DFT results

| compound | symmetry | system | theory | remark | specific surface energy [J/m²] |
|---|---|---|---|---|---|
| Fe2 Mn1(001) slab | Fmmm | 11.9 Å thick | LDA | doubtful: it includes the strain energy of another functional's geometry | 3.39 |
| chalcopyrite zinc silicon phosphide(101) slab | I-42d | a half-occupied layer of P termination above Zn | r2SCAN | - | 1.13 |
| Ir1 Sr2 Zn1(11-20) slab | R3m | 15.1 Å thick | r2SCAN | - | 0.75 |
| Li2 Sb3 Ti3(21-30) slab | P6$_3$/mcm | - | r2SCAN | - | 0.66 |
| C2 Rh1 U2(001) slab | I4/mmm | 6.2 Å thick | PBEsol | - | 2.26 |
| As7 Bi1 Ga8(331) slab | F-43m | - | r2SCAN+rVV10 | - | 0.92 |
| BiCu16Ga8Al7Te32 | P-4 | (101) surface | r2SCAN | - | 0.37 |
| SbP (antimony phosphide) | R3m | (01-15) slab | r2SCAN+D4 | - | 0.41 |
| VS (vanadium monosulfide) | P6$_3$/mmc | (110) slab | r2SCAN | - | 1.22 |
| F4 O2 Rb2 Te1(101) slab | I4/m | 5.1 Å thick | HSE06 | - | 0.10 |
| Ca(N$_3$)$_2$ (calcium azide) | Fddd | (021) slab | r2SCAN | - | 0.33 |
| Ga1 In1 Na2 Se4(100) slab | I-4 | 10.1 Å thick | PBEsol | - | 0.41 |
| La1 O15 Sr4 Ti5(20-1) slab | C2/m | - | r2SCAN+rVV10 | - | 1.57 |
| As8 Cs9 I6 Ta1(001) slab | P4 | - | r2SCAN+rVV10 | may be polar | 0.21 |
| Pt1 Ti1(110) slab | P4/mmm | 5.9 Å thick | PET-MAD-S 1.6 (machine-learned potential) | - | 2.22 |
| ThSi$_2$ (thorium disilicide) | P6/mmm | (11-20) slab | r2SCAN | - | 0.96 |
| Sb2 Si1 Ta5(411) slab | I4/mcm | - | r2SCAN+rVV10 | perhaps lowered by a distortion | 1.94 |
| CdHgS2 | Pmc21 | (010) surface, 7.2 Å film | PBEsol+D3(BJ) | doubtful: it includes the strain energy of another functional's geometry | 0.50 |
| B2 Ge1 Ir5 Mg2(110) slab | P4/mbm | a half-occupied layer of Ge termination above MgIr$_2$ | r2SCAN | - | 1.67 |
| As3 Pb1 Pd4(101) slab | Imm2 | - | r2SCAN | - | 0.64 |
| Ba1 Fe1 O5 Sr2(013) slab | Immm | a half-occupied layer of FeO termination above O | r2SCAN | - | 0.82 |
| Pd1 Pt2 Sn6(10-10) slab | P-3m1 | 15.7 Å thick | HSE06 | doubtful: it includes the strain energy of another functional's geometry | 0.80 |
| Au2 Ga1 Y3(110) slab | P4/mmm | 7.5 Å thick | SG4 | doubtful: it includes the strain energy of another functional's geometry | 1.19 |
| Al1 Ca1 O6 Ti1 Y1(112) slab | Pc | - | r2SCAN | - | 1.50 |